First-principles data

InAl3N4 (P3m1, no. 156); DFT (PBE); unit cell volume 95.58 Å³; number of formula units Z 1
CaPdZnGa (R3m, no. 160); SevenNet-0 (machine-learned potential); cell volume (hexagonal axes) 250.2 Å³; number of formula units Z 3